DFT results

| Crystal | Space group | Case | Functional | Remark | Result |
|---|---|---|---|---|---|
| Sc4RhIn3 | P4/mmm, #123 | - | r2SCAN | - | elastic modulus c11 124 GPa; elastic modulus c12 51.5 GPa; elastic modulus c13 69.6 GPa; elastic modulus c33 109 GPa; elastic modulus c44 58.1 GPa; elastic modulus c66 46.0 GPa |
| BaIn6(201) surface | P4/nbm, #125 | - | r2SCAN | - | E_vac − EF 3.8 eV |
| zinc triflate | R-3, #148 | - | r²SCAN+rVV10 shifted to the HSE06 gap | - | direct-transition absorption onset at α = 1 × 10⁴ cm⁻¹ 8.38 eV; theoretical onset energy in excess of the band gap Eg 0.24 eV; direct-transition absorption onset at α = 10 × 10⁴ cm⁻¹ 8.69 eV; direct-transition absorption coefficient α(589 nm) 0.00 per μm; ideal solar conversion efficiency of a 0.5 micron thick PV cell without phonon-assisted absorption 0.0 % |
| K3(B12H12)I | R-3m, #166 | - | r2SCAN | has imaginary modes | static dielectric constant ε0 9 |
| Ag2Ga2TeS3 | C2 | Ga vacancy | r²SCAN with HSE06 band edges | - | (-/2-) defect level above the top of the valence band 1.15 eV; (-/2-) defect level below the bottom of the conduction band 0.76 eV; (2-/3-) defect level above the top of the valence band 1.57 eV; (2-/3-) defect level below the bottom of the conduction band 0.34 eV |
| Ba2SrMoO6 | P21/c, #14 | - | r2SCAN | - | calculated density 5.83 g/cm^3; energy above the convex hull of competing phases -16 meV/atom; cohesive energy per atom 5.72 eV atom⁻¹ |
| CaPtAuSb2 | P21/m, #11 | - | r2SCAN | - | principal component of the electric field gradient at the calcium site 0.22 ×10²¹ V/m²; EFG asymmetry parameter η at the Ca site 0.85; modulus of the calcium nuclear quadrupole coupling e²Qq/h 0.215 MHz; highest NQR transition frequency for Ca 0.043 MHz |
| NdRhIn | P-62m, #189 | - | r2SCAN | - | Nd 5d partial density of states at the Fermi level per eV per Nd atom 0.73; Rh 4d partial density of states at the Fermi level per eV per Rh atom 0.52; In 5s partial density of states at the Fermi level per eV per In atom 0.042; In 5p partial density of states at the Fermi level per eV per In atom 0.68 |
| ScRuPtZn | Pmmm, #47 | - | r2SCAN | - | number of electrons in occupied 3d states per Sc atom 1.9; scandium 3d band centre (filled states only, Fermi level at zero) -2.67 eV; number of electrons in occupied 4d states per Ru atom 7.7; ruthenium 4d band centre (filled states only, Fermi level at zero) -1.68 eV; number of electrons in occupied 5d states per Pt atom 9.1; platinum 5d band centre (filled states only, Fermi level at zero) -3.50 eV |
| Ga2SiS | I-42d, #122 | - | HSE06 | - | theoretical smallest valence-to-conduction band separation at the same k-point 2.26 eV; theoretical band gap with SOC 2.08 eV |
| HgNiMn2O6 | Cmcm, #63 | - | r²SCAN+U | - | net magnetic moment μ 0.0 Bohr magnetons per atom |
| monoclinic N2O4 | P21/c | (20-1) surface | r²SCAN+rVV10 | - | E_surf 0.1 J/m2 |
| Sb4As3 | R-3m, #166 | - | r²SCAN+rVV10 | - | Drude plasma frequency for E ∥ a 2.01 eV; Drude plasma frequency for E ∥ b 2.01 eV; plasma energy along the c direction 2.18 eV; maximum directional plasma frequency ωp,max 2.18 eV |
| K2PtSe2 | Immm, #71 | - | r²SCAN and r²SCAN+rVV10 | - | static dielectric constant ε0 9 |
| NbC2H6SeCl5 | Cmc21, #36 | - | r²SCAN+rVV10 | - | me* along c 2.9 m0; electron effective mass along the a axis 15 m0 |
| HfFe5 | F-43m, #216 | uniaxial strain ε = +3.6% along [110] | PET-OMat-S (machine-learned potential) | - | strain energy per atom 9.058 meV/atom; uniaxial stress σ (positive in tension) 6.200 GPa |